Calculated properties

| compound | space group | case | functional | remark | result |
|---|---|---|---|---|---|
| NaLaW2O8 | I-4, #82 | - | r2SCAN | - | bulk modulus 72 GPa |
| tetragonal LaNbO4 | - | missing O atom | DD-RSH-CAM | - | transition level above valence band (+2/+1) 4.46 eV; transition level below conduction band (+2/+1) 2.59 eV; transition level above valence band (+1/0) 4.78 eV; transition level below conduction band (+1/0) 2.27 eV; transition level above valence band (0/-1) 5.89 eV; transition level below conduction band (0/-1) 1.16 eV |
| Ti4Ta2Mo | P-1 | - | r2SCAN | - | bulk modulus 147 GPa |
| La3GaB | C2/m, #12 | - | TM | doubtful: it includes the strain energy of another functional's geometry | formation energy -0.16 eV per atom |